DFT results

## Co2CuPtNi3 in P-1
PBEsol+DMFT results
Sommerfeld coefficient γ: 123.48 mJ/(mol K²)

## L12 TaRh3
PBEsol+DMFT results
Sommerfeld coefficient γ: 5.328 mJ/(mol K²)